Fe$_{0.71}$Ta$_{0.2}$C$_{0.09}$ amorphous alloy by DFT (r2SCAN) (remark: a learned potential made the glass; this method failed its lab check) → lattice component of the thermal conductivity at 300 K 0.63 W/mK